NbPtSi (#186), lattice parameters set to HfPtSi values by r²SCAN -> (ρλ)_c 10.36 10⁻¹⁶ Ω m²
Ca6In2N (#225) by r²SCAN -> v_F,rms 4.06 ×10⁵ m/s
Ni4AuZn3 (#51) by r²SCAN -> formation energy from the elements -0.15 eV per atom
Nd3Os (Pnma) by r²SCAN -> formation energy from the elements -0.12 eV per atom
ordered Hg0.8Cd0.2S (#156) by r²SCAN+rVV10 (remark: may be too low, without LO-TO splitting) -> highest lattice vibrational frequency 295 1/cm
AuIr2Te4 (#227) by r²SCAN+rVV10 -> mean atoms-in-molecules (AIM) basin volume for Au 28.9 Å³, mean atoms-in-molecules (AIM) basin volume for Ir 20.2 Å³, mean atoms-in-molecules (AIM) basin volume for Te 26.5 Å³
Cs2Mg(SCN)4·2H2O (C2/c) by r²SCAN+rVV10 -> occupation n_5p per Cs atom 6.0, cesium 5p band centre (filled states only, valence band top at zero) -7.10 eV, occupation n_2p per C atom 2.1, carbon 2p band centre (filled states only, valence band top at zero) -3.96 eV, occupation n_2p per O atom 5.1, oxygen 2p band centre (filled states only, valence band top at zero) -5.40 eV
La3BiAs (#62) by r²SCAN+rVV10 -> N(E_F) 0.51 per eV per atom
SrMgAg4 (#216) by r²SCAN -> modulus of elasticity in shear 17.7 GPa, tensile modulus 48.5 GPa, transverse contraction ratio 0.37, density 6.97 g/cm³, bulk modulus −V(∂P/∂V) 62.4 GPa, universal anisotropy factor A_U 0.14
PbGdF5 (#15) by r²SCAN -> occupation n_6s per Pb atom 1.9, lead 6s band centre (filled states only, valence band top at zero) -4.04 eV, occupation n_6p per Pb atom 0.6, lead 6p band centre (filled states only, valence band top at zero) -3.04 eV, occupation n_5d per Gd atom 1.0, gadolinium 5d band centre (filled states only, valence band top at zero) -2.99 eV
Pb2GdAl3O8 (Pn-3m) by r²SCAN -> magnitude of the spin contribution to the gadolinium magnetic moment in the presence of SOC 6.84 μ_B, total spin moment (SOC included) 6.97 μB per formula unit
CsCuS4 (P212121) by r²SCAN+rVV10 and r²SCAN (remark: signs depend on the cell's orientation) -> piezoelectric stress constant (e14) -0.03 C m⁻², piezoelectric stress constant (e25) -0.13 C m⁻², piezoelectric stress constant (e36) -0.02 C m⁻²